DFT results

compound, symmetry, system, method, remark, result
PdCuZn, "I4mm, tetragonal", -, DFT-r2SCAN, -, imaginary part of the dielectric constant due to interband transitions at 0.5 eV 71; imaginary part of the dielectric constant due to interband transitions at 0.75 eV 38; imaginary part of the dielectric constant due to interband transitions at 1 eV 21; imaginary part of the dielectric constant due to interband transitions at 1.25 eV 14; imaginary part of the dielectric constant due to interband transitions at 1.5 eV 11; imaginary part of the dielectric constant due to interband transitions at 2 eV 10
3R-MoS2, R3m, +3% shear strain between [1-100] and [0001], HSE06+D3, -, mean nearest-neighbour (NN) spacing 2.380 Å; smallest first-neighbour distance of molybdenum 2.379 Å; longest Mo bond length in the first coordination shell 2.383 Å
Fe5Pb, "P-3m1, trigonal", -, PET-OMat-S (machine-learned potential), -, elastic tensor component C44 48.00 GPa; Poisson's ratio (Voigt–Reuss–Hill average) 0.331; polycrystalline P-wave velocity 4.107 km s⁻¹; polycrystalline transverse sound velocity 2.064 km s⁻¹; elastic Debye temperature θD 288.1 K
Sr4ZnGa, "P-1, triclinic", -, DFT-r2SCAN, -, number of electrons in occupied 3d states per Zn atom 10; band center ε_3d − EF of occupied Zn states -7.23 eV; number of electrons in occupied 4s states per Ga atom 1.7; band center ε_4s − EF of occupied Ga states -5.66 eV; number of electrons in occupied 4p states per Ga atom 3.6; band center ε_4p − EF of occupied Ga states -0.92 eV
Sm2Co5Ga2, "R-3m, rhombohedral", -, DFT-r2SCAN, -, stiffness coefficient c11 183 GPa; stiffness coefficient c12 86.2 GPa; stiffness coefficient c13 74.6 GPa; stiffness coefficient c33 206 GPa; stiffness coefficient c44 50.2 GPa; stiffness coefficient c14 12.1 GPa
Ti6Ni16Ge7, "Fm-3m, cubic", -, DFT-r2SCAN, -, Ti 3d contribution to N(EF) in states per eV per Ti atom 0.88; Ni 3d contribution to N(EF) in states per eV per Ni atom 0.52; Ge 4s contribution to N(EF) in states per eV per Ge atom 0.024; Ge 4p contribution to N(EF) in states per eV per Ge atom 0.28
LaCu2Al, R-3m, -, DFT-HSE06, without LO-TO splitting, top zone-centre optical mode 293 cm⁻¹
La3BiN, "Pm-3m, cubic", -, r2SCAN+rVV10, -, bulk modulus B0 77 GPa
Zr2AsS2, "R-3m, rhombohedral", -, r2SCAN+rVV10, -, Zr 4d contribution to N(EF) in states per eV per Zr atom 0.78; As 4s contribution to N(EF) in states per eV per As atom 0.013; As 4p contribution to N(EF) in states per eV per As atom 0.096; S 3p contribution to N(EF) in states per eV per S atom 0.17
Ti4Ru, "R-3m, rhombohedral", -, DFT-r2SCAN, -, Drude plasma energy ħΩ_p 3.33 eV; root mean square (RMS) electron velocity on the Fermi surface 2.76 ×10⁵ m/s; resistivity–mean free path product (ρλ) 13.5 ×10⁻¹⁶ Ω m²; lowest Drude plasma frequency 3.26 eV; maximum Drude plasma frequency 3.36 eV; ρ × λ (best axis) 12.5 ×10⁻¹⁶ Ω m²
CaPd5P2, "Immm, orthorhombic", -, DFT-r2SCAN, -, DOS at EF 0.61 per eV per atom
Sc2Pd3Cu2, "C2/m, monoclinic", -, DFT-r2SCAN, -, average QTAIM charge of Sc 1.59 e; average QTAIM charge of Pd -0.75 e; average QTAIM charge of Cu -0.46 e